Simulation summary

K2H4CdCr2O10 (#2), substitutional Cs impurity at the K site, 25% Cs; DFT (r2SCAN); theoretical widest band gap in the vicinity of the Fermi level: 3.021 eV; theoretical highest occupied to lowest unoccupied eigenvalue gap: 3.021 eV